Simulation summary

[PBEsol] orthorhombic Li₂NaO₉ (Imm2): cell volume = 252.4 Å³, number of formula units Z = 2
[PBEsol] MgCl2 (I-42d): cell volume (Z = 4) = 370.1 Å³, volume per atom = 30.84 Å³
[optB88-vdW] L10 ZnPt (P4/mmm): cell volume = 29.60 Å³, number of atoms in the cell = 2, volume per atom = 14.80 Å³
[r2SCAN+rVV10] MoAs (P-6m2): cell volume (2 atoms) = 32.15 Å³
[r2SCAN] Ca4Ir3 (C2/c): cell volume (28 atoms) = 696.1 Å³, volume per atom = 24.86 Å³
[r2SCAN+rVV10] monoclinic Sb₂AsS₂ (C2/m): cell volume (20 atoms) = 490.8 Å³, volume per atom = 24.54 Å³
[r2SCANh] monoclinic Al₂InP₃ (Cc): cell volume (Z = 4) = 527.5 Å³
[PBEsol] orthorhombic Sn₂AlGaBa₃ (Imm2): cell volume (Z = 2) = 476.2 Å³
[PET-MAD-S 1.6 (machine-learned potential)] monoclinic Ge₃Sn₃Se₂Te₄ (C2/m): cell volume (Z = 2) = 693.0 Å³
[SCAN+rVV10] cubic GaZnCoIr (F4̄3m): cell volume = 196.9 Å³, number of formula units Z = 4
[r2SCAN] rhombohedral MoSrF₆ (R3̄): cell volume (hexagonal axes, Z = 3) = 499.5 Å³
[LDA] trigonal AlW₂HfN₄ (P3m1): cell volume (8 atoms) = 94.06 Å³, volume per atom = 11.76 Å³
[r2SCAN] tetragonal Ga₄ZnIr₃Sr₂ (P4̄m2): cell volume (10 atoms) = 192.2 Å³, volume per atom = 19.22 Å³
[PBE] orthorhombic NiCo₂NbSi₂ (Pmn2₁): cell volume (Z = 2) = 149.0 Å³
[PBE0] cubic ZrSr₂GeO₆ (Fm3̄m): cell volume (Z = 4) = 494.8 Å³
[r2SCAN+rVV10] SnSe4 (I-42d): cell volume = 575.8 Å³, number of formula units Z = 4, volume per atom = 28.79 Å³